Calculated properties

When a BaGaSb3Sn(010) slab in P21/m (6.7 Å thick) is calculated with HSE (remark: doubtful: this k-mesh is coarse for a metal), the electron work function is 4.2 eV.
When electrons in C7H7MgNO6 in C2/c is calculated with r2SCAN + SOC, the absolute Seebeck coefficient S(T = 600 K) at doping level N = 1e+18 cm⁻³ is -761 μV/K, the absolute Seebeck coefficient S(T = 600 K) at doping level N = 1e+19 cm⁻³ is -562 μV/K, the absolute Seebeck coefficient S(T = 600 K) at doping level N = 1e+20 cm⁻³ is -365 μV/K and the absolute Seebeck coefficient S(T = 600 K) at doping level N = 1e+21 cm⁻³ is -171 μV/K.